Formula & Space group & Case & Theory & Maximum S²σ/τ at 300 K [×10¹⁰ W/(m K² s)] & Maximum S²σ/τ at 600 K [×10¹⁰ W/(m K² s)] & Maximum S²σ/τ at 900 K [×10¹⁰ W/(m K² s)] \\
\hline
triclinic CaH4P2O8 & P-1, triclinic & conduction-band electrons & HSE06 + SOC & 3.0 & 8.2 & 15 \\